Calculated properties

Task: estimate the DFT (r2SCAN) result for Ti$_{15}$CsO$_{6}$N$_{12}$ in P$\bar{3}$1m.
Answer: volume of the unit cell (Z = 1) 393.0 Å³ and volume per atom 11.56 Å³

Q: What does DFT-PBEsol give for AlSr$_{3}$N$_{3}$ in P6$_{3}$/m?
A: The volume of the unit cell is 261.9 Å³, the number of formula units Z is 2 and the volume per atom is 18.71 Å³.

Q: What does MACE-MPA-0 (machine-learned potential) give for Si$_{3}$Ge$_{4}$ in C2/m?
A: The volume of the unit cell (28 atoms) is 613.7 Å³.

Q: What does DFT (r2SCAN) give for AsP in P3m1?
A: The volume of the unit cell is 50.60 Å³ and the number of formula units Z is 1.

Q: What does DFT-PBEsol give for Al$_{6}$PAs$_{5}$ in Cm?
A: The volume of the unit cell is 538.2 Å³ and the number of formula units Z is 2.

Task: estimate the r2SCAN+SOC result for AuCu5Sn2 in I4/mmm.
Answer: volume of the unit cell 238.8 Å³ and number of formula units Z 2

Q: What does DFT-PBEsol give for ZrHfN2 in R-3m?
A: The volume of the unit cell (hexagonal axes) is 138.9 Å³, the number of formula units Z is 3 and the volume per atom is 11.57 Å³.

Q: What does DFT-PBEsol give for ordered SnS$_{0.5}$Se$_{0.25}$Te$_{0.25}$ in C2/m?
A: The volume of the unit cell is 416.6 Å³ and the number of atoms in the cell is 16.

Task: estimate the hybrid DFT (HSE06) result for sodium zinc antimonide in P$\bar{6}$m2.
Answer: volume of the unit cell (Z = 1) 83.88 Å³ and volume per atom 27.96 Å³

Task: estimate the DFT-PBEsol result for BaSr3Ca4Bi4S2 in Amm2.
Answer: volume of the unit cell 940.2 Å³ and number of formula units Z 2

Q: What does DFT (r2SCAN) give for Ti2CSn in R-3m?
A: The volume of the unit cell (hexagonal axes, 12 atoms) is 181.1 Å³ and the volume per atom is 15.09 Å³.

Q: What does mBEEF give for ordered Ba$_{0.5}$Ca$_{0.5}$CdAg in P$\bar{3}$m1?
A: The volume of the unit cell is 173.0 Å³ and the number of atoms in the cell is 6.

Q: What does DFT (LDA) give for Zn4STe3 in Amm2?
A: The volume of the unit cell is 395.7 Å³, the number of atoms in the cell is 16 and the volume per atom is 24.73 Å³.

Q: What does DFT (r2SCAN) give for V$_{2}$Ti$_{5}$ in I4/mmm?
A: The volume of the unit cell is 227.3 Å³, the number of formula units Z is 2 and the volume per atom is 16.23 Å³.

Task: estimate the DFT (r2SCAN) result for Sr$_{3}$As$_{2}$O$_{6}$ in R3c.
Answer: volume of the unit cell (hexagonal axes, 66 atoms) 1078 Å³

Q: What does BEEF-vdW give for Sc4Rh8Zn2CdGa in I4/mmm?
A: The volume of the unit cell (Z = 2) is 504.6 Å³ and the volume per atom is 15.77 Å³.

Q: What does DFT (r2SCAN) give for B$_{4}$AsP$_{3}$ in P6$_{3}$mc?
A: The volume of the unit cell (16 atoms) is 193.9 Å³ and the volume per atom is 12.12 Å³.

Task: estimate the r2SCAN+rVV10 result for TiIrCu in I4mm.
Answer: volume of the unit cell 82.58 Å³ and number of atoms in the cell 6

Q: What does r2SCAN+rVV10 give for HgBH3Te in Pnma?
A: The volume of the unit cell is 397.0 Å³ and the number of formula units Z is 4.

Task: estimate the r2SCAN+U result for YNiO(BO3) in Pnma.
Answer: volume of the unit cell 317.5 Å³, number of atoms in the cell 28 and volume per atom 11.34 Å³

Q: What does DFT (r2SCAN) give for In$_{4}$Ni$_{3}$Pt$_{2}$ in P3m1?
A: The volume of the unit cell is 157.6 Å³ and the number of formula units Z is 1.

Q: What does PET-MAD-S 1.6 (machine-learned potential) give for CuAl2-type In$_{2}$Cu?
A: The volume of the unit cell is 232.6 Å³ and the number of formula units Z is 4.

Q: What does DFT-PBEsol give for ordered Ba$_{0.5}$Sr$_{0.5}$RuO$_{3}$ in Fm$\bar{3}$m?
A: The volume of the unit cell (40 atoms) is 492.8 Å³.

Task: estimate the DFT (r2SCAN) result for CeFeSiH in P4/nmm.
Answer: volume of the unit cell (8 atoms) 124.2 Å³ and volume per atom 15.52 Å³

Task: estimate the r2SCAN+rVV10 result for Y₆MnAs₂ in P6̄2m.
Answer: volume of the unit cell 229.4 Å³ and number of atoms in the cell 9

Task: estimate the DFT-PBEsol result for Be$_{2}$HgMgTe$_{4}$ in P3m1.
Answer: volume of the unit cell 220.6 Å³ and number of formula units Z 1

Q: What does DFT (r2SCAN) give for AlY$_{2}$Te in R$\bar{3}$m?
A: The volume of the unit cell (hexagonal axes, 12 atoms) is 339.2 Å³.

Task: estimate the DFT (r2SCAN) result for SnMgO$_{2}$F$_{2}$ in Pmma.
Answer: volume of the unit cell (Z = 8) 559.2 Å³

Q: What does HISS give for In$_{5}$N$_{2}$AsSb$_{2}$ in R3m?
A: The volume of the unit cell (hexagonal axes, Z = 3) is 734.4 Å³.

Q: What does DFT-PBEsol give for Ta2NbWMo2N4 in Amm2?
A: The volume of the unit cell is 228.4 Å³, the number of atoms in the cell is 20 and the volume per atom is 11.42 Å³.

Q: What does DFT (r2SCAN) give for BaLa2Cu6 in P6/mmm?
A: The volume of the unit cell (Z = 1) is 197.8 Å³.

Task: estimate the DFT (r2SCAN) result for CdAg$_{4}$Sm in F$\bar{4}$3m.
Answer: volume of the unit cell (24 atoms) 484.6 Å³